formula	symmetry	functional	result
MnP-type PdGe	Pnma, no. 62	DFT-HSE06	enthalpy of formation -0.54 eV/atom
LaCo4Al	Cmmm	DFT-r2SCAN	magnetic moment 0.00 μB/atom